Calculations on the (001) surface plane of divanadium pentoxide in C2/m, no. 12 (O termination above V, from the bulk band edges) with HSE06 hybrid DFT yield a surface electron affinity (EA) of 6.33 eV. Experiment gives V2O5 (Pmmn) a surface electron affinity of 6.46 eV.

With HSE06 hybrid DFT, we obtain for the (112) surface plane of stannic fluoride in I4₁/amd, no. 141 (F termination above F and Sn, from the bulk band edges) a surface electron affinity (EA) of 6.34 eV.